Calculated properties

ordered Ba0.5Sr0.25Ca0.25 (Cmm2) by HSE06 (remark: doubtful: it includes the strain energy of another functional's geometry) => formation enthalpy 0.06 eV atom⁻¹